C18H12ClN5 in P-1 | r2SCAN+rVV10 shifted to the HSE06 gap | zero-frequency electronic refractive index: 1.85 | high-frequency dielectric constant: 3.42 | RI at 589 nm: 1.92 | long-wavelength Δn: 0.269 | refractive-index anisotropy at 589 nm: 0.335 | Abbe number (νd): 16
UCuK2Cl8 in P2/m | r2SCAN+U shifted to the HSE06 gap | zero-frequency electronic refractive index: 2.05 | high-frequency dielectric constant: 4.22 | RI at 589 nm: 1.48 | long-wavelength Δn: 0.960 | refractive-index anisotropy at 589 nm: 0.963 | threshold energy for direct absorption of 1 per micrometer: 1.19 eV
C10H10Li2O8S2 in P21/c | r2SCAN+rVV10 shifted to the HSE06 gap | zero-frequency electronic refractive index: 1.75 | high-frequency dielectric constant: 3.05 | RI at 589 nm: 1.80 | long-wavelength Δn: 0.250 | refractive-index anisotropy at 589 nm: 0.298 | Abbe number (νd): 17
V2TiO7 in Pa-3 | r2SCAN shifted to the HSE06 gap | zero-frequency electronic refractive index: 2.13 | high-frequency dielectric constant: 4.54 | RI at 589 nm: 2.25 | Abbe number (νd): 13 | threshold energy for direct absorption of 1 per micrometer: 3.60 eV | calculated absorption edge offset above Eg: 0.17 eV